DFT results

With DFT (r2SCAN), we obtain for Gd3ScO6 (Cmc21) a unit cell volume (Z = 4) of 562.4 Å³. Calculations on LuPdGa2 (Cmcm) with DFT (PBEsol) yield a unit cell volume of 276.8 Å³ and a number of atoms in the cell of 16. With DFT (PBEsol), we obtain for Fe2CoPtNi2 (P4mm) a unit cell volume of 69.75 Å³, a number of formula units Z of 1 and a volume per atom of 11.62 Å³. With r²SCAN+rVV10, we obtain for Rb2LiVTe4 (Fddd) a conventional cell volume (64 atoms) of 2303 Å³. Calculations on AsAl3N3Sb (Cm) with MACE-MPA-0 (machine-learned potential) yield a conventional cell volume of 309.3 Å³ and a number of formula units Z of 2. With DFT (PBEsol), we obtain for rock-salt ScS (Fm-3m) a volume of the conventional unit cell of 136.2 Å³ and a number of formula units Z of 4. With DFT (LDA), we obtain for SbI3 (P63) a unit cell volume (Z = 2) of 306.0 Å³ and a volume per atom of 38.24 Å³. Calculations on CdAl2SnN4 (Pc) with DFT (r2SCAN) yield a volume of the conventional unit cell (16 atoms) of 203.0 Å³.